formula, space group, theory, result
CoPd₃Ni₃, Imm2, PET-OMat-S (machine-learned potential), unit cell volume 180.4 Å³; number of formula units Z 2
Sc₃As, Pnma, DFT (r2SCAN), unit cell volume 348.2 Å³; number of formula units Z 4
TiAg₂Cu₃Al₄, Cm, DFT-PBEsol, unit cell volume (Z = 2) 300.0 Å³
BN (boron nitride), P6₃/mmc, vdW-DF-cx, unit cell volume 35.29 Å³; number of formula units Z 2
Be3Al4As4Te3, P63, hybrid DFT (HSE06), unit cell volume 635.0 Å³; number of atoms in the cell 28
TaTiV₃W, R3m, hybrid DFT (HSE06), "unit cell volume (hexagonal axes, 18 atoms) 272.9 Å³"
Au₂AgSn₃, R3̄c, SevenNet-0 (machine-learned potential), "unit cell volume (hexagonal axes, 36 atoms) 858.8 Å³"
PuNi₂GeH, Cmcm, DFT (r2SCAN), unit cell volume (20 atoms) 267.8 Å³; volume per atom 13.39 Å³